| compound | space group | functional | remark | result |
|---|---|---|---|---|
| Rb₂VNCl₅ | I4/mmm, #139 | r²SCAN+rVV10 | - | cell volume (36 atoms) 959.8 Å³ |
| GeSiC₂ | R3m, #160 | optB88-vdW | - | cell volume (hexagonal axes, 12 atoms) 139.3 Å³ |
| LiNiPd₂ | Fm3̄m, #225 | r2SCAN | - | cell volume 209.1 Å³; number of formula units Z 4 |
| Pb₃SeTe₂ | P3̄m1, #164 | PET-MAD-S 1.6 (machine-learned potential) | - | cell volume (Z = 1) 199.7 Å³ |
| ZrMoZn4 | F-43m | HSEsol | - | cell volume 352.9 Å³; number of atoms in the cell 24 |
| calcite-type BaCO₃ | - | r2SCAN | - | cell volume (hexagonal axes, 30 atoms) 511.5 Å³ |
| Be₈Ta₃Ti | Fmmm, #69 | r2SCAN | - | cell volume 545.7 Å³; number of formula units Z 4 |
| Fe₅ZnN₂ | Cmmm, #65 | r2SCAN | - | cell volume 168.0 Å³; number of atoms in the cell 16 |
| ZnHg₂BiI₃ | Pm, #6 | r2SCAN | - | cell volume 286.0 Å³; number of formula units Z 1 |
| BiSi2NbO8 | I-4m2 | PBE | - | cell volume (Z = 2) 285.5 Å³ |
| TlHg3Cd3GeSb3Se12 | R3 | r²SCAN+rVV10 | - | cell volume (hexagonal axes, 69 atoms) 2064 Å³ |
| AuF2 | Cmce | rVV10 | - | cell volume (12 atoms) 189.0 Å³ |
| Pr3Tl | Pm-3m | r2SCAN | - | cell volume (4 atoms) 127.1 Å³ |
| NaTl₃Mn₂Cl₈ | P3̄m1, #164 | r²SCAN+U+rVV10 | - | cell volume (Z = 1) 397.3 Å³ |
| ScWN3 | P21/m | LDA | - | cell volume (10 atoms) 128.9 Å³; volume per atom 12.89 Å³ |
| Zn₃BN₃ | R3c, #161 | r2SCAN | - | cell volume (hexagonal axes) 466.2 Å³; number of atoms in the cell 42; volume per atom 11.10 Å³ |
| SrGa₂ | P6/mmm, #191 | r2SCAN | - | cell volume 77.04 Å³; number of formula units Z 1 |
| AgGa2ZrO6 | P2/m | r2SCAN | - | cell volume 154.2 Å³; number of atoms in the cell 10; volume per atom 15.42 Å³ |
| TaSi₂CGe₂ | P3m1, #156 | PBEsol | doubtful: the cell's symmetry or starting geometry may have kept it from a lower structure | cell volume 92.30 Å³; number of atoms in the cell 6 |
| Lu₂CoGa₃ | P6₃/mmc, #194 | PBE | - | cell volume (Z = 4) 442.6 Å³ |
| FeCo₃ | Pmmm, #47 | PBEsol | - | cell volume 42.31 Å³; number of atoms in the cell 4; volume per atom 10.58 Å³ |
| Ti₂RuSi₂ | P4/mbm, #127 | r2SCAN | - | cell volume (10 atoms) 145.2 Å³ |
| SnGeTeS₃ | P1, #1 | PBEsol | - | cell volume 169.0 Å³; number of formula units Z 1 |
| Pd₄Si | Cmmm, #65 | PBEsol | - | cell volume 148.7 Å³; number of atoms in the cell 10; volume per atom 14.87 Å³ |